* CaF2 (Fm-3m), interstitial Li, in the growth that favours it most: r2SCAN with HSE06 band edges energy of defect formation with the Fermi level at the gap centre -1.28 eV
* sarabauite CaSb<sub>10</sub>O<sub>10</sub>S<sub>6</sub>, vacant O site, 8f site at (0.02, 0.17, 0.48), most favorable growth conditions for the defect: r2SCAN with HSE06 band edges (remark: further charges may be stable; The perfect crystal gains by a distortion that a defect or a carrier set off in another calculation, so it is probably unstable at 0 K, and these numbers are for the undistorted form) energy of defect formation with the Fermi level at the gap centre 1.18 eV
* K<sub>3</sub>SeO<sub>4</sub>F (I4/mcm, No. 140), F antisite on the O site, under the most favorable growth conditions for the defect: r2SCAN with HSE06 band edges energy of defect formation with the Fermi level at the gap centre 1.44 eV
* CdP<sub>2</sub> (cadmium phosphide) (I4<sub>1</sub>22, No. 98), Se substituting for P, under the most favorable growth conditions for the defect: r2SCAN with HSE06 band edges energy of defect formation with the Fermi level at the gap centre 1.25 eV
* CuPt-ordered InAs<sub>0.5</sub>P<sub>0.5</sub>, H interstitial defect, under the most favorable growth conditions for the defect: r2SCAN+rVV10 with HSE06 band edges energy of defect formation with the Fermi level at the gap centre 1.45 eV
* Rb<sub>2</sub>In<sub>2</sub>Te<sub>6</sub>O<sub>16</sub> (P-1, No. 2), Sb substituting for Te, 2i site, fractional coordinates 0.22, 0.51, 0.92, growth regime where this defect forms most readily: r2SCAN with HSE06 band edges energy of defect formation with the Fermi level at the gap centre 1.00 eV
* wittichenite (Cu<sub>3</sub>BiS<sub>3</sub>), Bi antisite on the S site, under growth conditions most conducive to the defect, on the 4a site at (0.12, 0.55, 0.75): r2SCAN with HSE06 band edges energy of defect formation with the Fermi level at the gap centre 1.60 eV
* stannite CuZn2GaSe4 (I-42m), Cu vacancy, in the growth that favours it most: r2SCAN with HSE06 band edges energy of defect formation with the Fermi level at the gap centre -0.07 eV
* ZnAu<sub>2</sub>F<sub>8</sub> (zinc gold fluoride) (P2<sub>1</sub>/c, No. 14), vacant F site, 4e position (0.07, 0.1, 0.19), grown under conditions most conducive to this defect: r2SCAN with HSE06 band edges (remark: further charges may be stable) energy of defect formation with the Fermi level at the gap centre 1.02 eV
* BiInTe<sub>2</sub> (bismuth indium telluride) (R3m, No. 160), In antisite on the Bi site, under the most favorable growth conditions for the defect: r2SCAN+rVV10 with HSE06 band edges (remark: further charges may be stable; The perfect crystal gains by a distortion that a defect or a carrier set off in another calculation, so it is probably unstable at 0 K, and these numbers are for the undistorted form) energy of defect formation with the Fermi level at the gap centre 0.01 eV
* CsCdBr<sub>3</sub> (cesium cadmium bromide) (P6<sub>3</sub>/mmc, No. 194), Cd antisite on the Cs site, under the most favorable growth conditions for the defect: r2SCAN+rVV10 with HSE06 band edges energy of defect formation with the Fermi level at the gap centre 1.39 eV
* Bi2MgO5 (Pbca), Mg vacancy, in equilibrium with the phases into which the crystal would decompose: r2SCAN with HSE06 band edges (remark: further charges may be stable) energy of defect formation with the Fermi level at the gap centre 2.55 eV
* CuYTeS (P2<sub>1</sub>/c, No. 14), F substituting for S, under the most favorable growth conditions for the defect: r2SCAN with HSE06 band edges energy of defect formation with the Fermi level at the gap centre 1.63 eV
* ordered Mg<sub>0.25</sub>Hg<sub>0.75</sub>Se (P-43m, No. 215), Hg antisite on the Se site, under the most favorable growth conditions for the defect: r2SCAN+rVV10 with HSE06 band edges energy of defect formation with the Fermi level at the gap centre 0.46 eV
* GaAgSiSe<sub>4</sub> (I-4, No. 82), vacant Ga site, under the most favorable growth conditions for the defect: r2SCAN+rVV10 with HSE06 band edges (remark: further charges may be stable) energy of defect formation with the Fermi level at the gap centre 1.39 eV
* Hg<sub>2</sub>AsO<sub>4</sub>F (C2/c, No. 15), vacant As site, equilibrated with the crystal's decomposition phases: r2SCAN with HSE06 band edges (remark: further charges may be stable) energy of defect formation with the Fermi level at the gap centre 3.80 eV
* La₃CuSnSe₇ (P6₃, hexagonal), N(Se), growth environment in which the defect forms most readily, lattice site 2b (1/3, 2/3, 0.19): r2SCAN+rVV10 with HSE06 band edges (remark: further charges may be stable) energy of defect formation with the Fermi level at the gap centre 2.46 eV
* TlLiHPO<sub>3</sub> (C2, No. 5), C substituting for O, 4c site (0.14, 0.19, 0.27), in equilibrium with the host's decomposition products: r2SCAN+rVV10 with HSE06 band edges energy of defect formation with the Fermi level at the gap centre 6.00 eV
* PbB4O7 (Pmn21), interstitial H, in the growth that favours it most: r2SCAN with HSE06 band edges energy of defect formation with the Fermi level at the gap centre 1.30 eV
* alpha-BeI<sub>2</sub>, Te substituting for I, equilibrated with the crystal's decomposition phases: r2SCAN+rVV10 with HSE06 band edges energy of defect formation with the Fermi level at the gap centre 1.28 eV
* KNa<sub>2</sub>O<sub>2</sub>H (I4mm, No. 107), O interstitial, under the most favorable growth conditions for the defect: r2SCAN with HSE06 band edges (remark: further charges may be stable) energy of defect formation with the Fermi level at the gap centre 0.90 eV
* scheelite-type MoSrO<sub>4</sub>, La substituting for Sr, under the most favorable growth conditions for the defect: r2SCAN with HSE06 band edges (remark: further charges may be stable) energy of defect formation with the Fermi level at the gap centre -1.39 eV
* Al<sub>4</sub>CdAs<sub>4</sub>Se (R3m, No. 160), vacant Cd site, under the most favorable growth conditions for the defect: r2SCAN with HSE06 band edges (remark: further charges may be stable) energy of defect formation with the Fermi level at the gap centre 1.12 eV
* CaCuAs (calcium copper arsenide) (P6<sub>3</sub>/mmc, No. 194), Mg substituting for Cu, under the most favorable growth conditions for the defect: r2SCAN with HSE06 band edges energy of defect formation with the Fermi level at the gap centre 1.53 eV